DFT results

MnAu2(CN)8·8H2O (P-1) / r2SCAN+rVV10 / field gradient Vzz (Mn) -1.45 ×10²¹ V/m² / quadrupole coupling size (Mn) 11.6 MHz / highest NQR line (Mn) 3.39 MHz
Ir2NbGa (I4/mmm) / r²SCAN / elastic constant (C11) 335 GPa / elastic constant (C12) 254 GPa / elastic constant (C13) 194 GPa / elastic constant (C33) 440 GPa / elastic constant (C44) 77.2 GPa / elastic constant (C66) 191 GPa
Sc3RhIn2 (P4/mmm) / r²SCAN (remark: without LO-TO splitting) / top optical phonon 257 cm-1
La3GaO6 (Cmc21) / r²SCAN / hole mass (along c) 2.1 m_e / hole mass (along a) 10 m_e / hole mass (along b) 15 m_e
Ca3CrN3 (Cmcm), at 300 K / r²SCAN / cubic forces at classical thermal displacements percent of harmonic 18 / four phonon percent of heat carrying phonons scattering 8 / tunnelling percent of conductivity 4
Sb2Te2S (R-3m) / r2SCAN + SOC (remark: The undoped crystal's own electrons and holes change the coefficient by 10 μV/K or more up to 10¹⁸ per cm³ at 300 K, up to 10¹⁹ at 600 K and up to 10¹⁹ at 900 K, and the second set's often at heavier doping and lower temperature too. Those values hang on the gap, and on giving electrons and holes the same relaxation time. r2SCAN usually makes a gap too narrow. HSE06 gives these bands a gap of 0.15 eV) / undoped conductivity over relaxation time (600 K) 0.49 ×10¹⁸ per Ω m s / undoped conductivity over relaxation time (900 K) 1.5 ×10¹⁸ per Ω m s
CsTl2Sc3F12 (R-3m) / r²SCAN / volume 19 Å³/atom
Hf3Ni2Cu3 (P-62m) / r²SCAN / elastic constant (C11) 216 GPa / elastic constant (C12) 96.3 GPa / elastic constant (C13) 123 GPa / elastic constant (C33) 207 GPa / elastic constant (C44) 56.3 GPa